Simulation summary

| compound | symmetry | theory | remark | result |
|---|---|---|---|---|
| CaCu3Al2Ta2O12 | Pn-3 | r2SCAN meta-GGA | - | unit-cell volume (40 atoms) 400.0 Å³ |
| normal spinel copper(II) gallate | - | MACE-MPA-0 (machine-learned potential) | - | unit-cell volume 600.2 Å³; number of formula units Z 8 |
| tetragonal Cr-Ru-Zn compound CrRu2Zn2 | I4/mmm, tetragonal | r2SCAN meta-GGA | - | unit-cell volume (Z = 2) 132.7 Å³; volume per atom 13.27 Å³ |
| Zn2InPSe2 | R3m | r2SCAN+rVV10 | - | unit-cell volume (hexagonal axes, Z = 3) 424.8 Å³ |
| trigonal Hg5ZnS4Te2 | P3m1, trigonal | Stillinger-Weber (force field) | - | unit-cell volume 317.4 Å³; number of atoms in the cell 12 |
| δ1-molybdenum mononitride | - | DFT (PBE) | - | unit-cell volume 20.32 Å³; number of formula units Z 1 |
| Na | Im-3m | HSE06 hybrid DFT | - | unit-cell volume 75.34 Å³; number of atoms in the cell 2; volume per atom 37.67 Å³ |
| orthorhombic zirconium titanate | Pmma, orthorhombic | PET-MAD-S 1.6 (machine-learned potential) | - | unit-cell volume 154.3 Å³; number of atoms in the cell 12 |
| triclinic Sn3Ge19Si4 | P1, triclinic | r2SCAN+rVV10 | - | unit-cell volume 619.8 Å³; number of formula units Z 1; volume per atom 23.84 Å³ |
| orthorhombic Fe-Ni-Pt compound FeNi2Pt | Cmcm, orthorhombic | r2SCAN meta-GGA | - | unit-cell volume (Z = 4) 195.2 Å³; volume per atom 12.20 Å³ |
| hexagonal Ba3ZnSb2O9 | P63/mmc, hexagonal | r2SCAN0 | - | unit-cell volume (Z = 2) 423.9 Å³ |
| Al2NP | P-6m2 | rev-vdW-DF2 | - | unit-cell volume (4 atoms) 66.47 Å³ |
| hexagonal Pt-Sn-Bi compound Pt2SnBi | P-6m2, hexagonal | DFT (PBEsol) | - | unit-cell volume 85.16 Å³; number of atoms in the cell 4 |
| trigonal NbWSSe3 | P3m1, trigonal | r2SCAN+rVV10 | - | unit-cell volume (Z = 1) 124.6 Å³ |
| tetragonal Mg-Cd compound Mg3Cd2 | P4/mbm, tetragonal | r2SCAN meta-GGA | - | unit-cell volume 221.1 Å³; number of atoms in the cell 10 |
| CuSiAsS | R3m | r2SCAN+rVV10 | - | unit-cell volume (hexagonal axes, Z = 3) 225.8 Å³; volume per atom 18.82 Å³ |
| rhombohedral bismuth arsenide | R3m, rhombohedral | r2SCAN meta-GGA | - | unit-cell volume (hexagonal axes) 171.8 Å³; number of atoms in the cell 6 |
| BaCa2Ag2Ga2 | R-3m | vdW-DF | doubtful: it relaxed to a cell whose proportions differ from the given one's by over 8% | unit-cell volume (hexagonal axes, 21 atoms) 630.1 Å³ |
| tetragonal Hf-Au-Ag compound Hf2Au3Ag | P4mm, tetragonal | r2SCAN meta-GGA | - | unit-cell volume 110.2 Å³; number of atoms in the cell 6; volume per atom 18.36 Å³ |
| Hf2Ni2Bi | Cmmm | r2SCAN meta-GGA | - | unit-cell volume (Z = 2) 181.5 Å³ |
| cubic vanadium silicide (VSi) | P213, cubic | PET-OMat-S (machine-learned potential) | - | unit-cell volume (8 atoms) 107.2 Å³; volume per atom 13.40 Å³ |
| orthorhombic silver carbonate | Cmcm, orthorhombic | optB86b-vdW | - | unit-cell volume 313.0 Å³; number of atoms in the cell 24 |
| rhombohedral AlGa3AsP3 | R3m, rhombohedral | PET-MAD-S 1.6 (machine-learned potential) | - | unit-cell volume (hexagonal axes) 502.3 Å³; number of formula units Z 3; volume per atom 20.93 Å³ |
| monoclinic iron nickel arsenide (FeNiAs) | Pm, monoclinic | r2SCAN meta-GGA | - | unit-cell volume (Z = 3) 115.7 Å³; volume per atom 12.86 Å³ |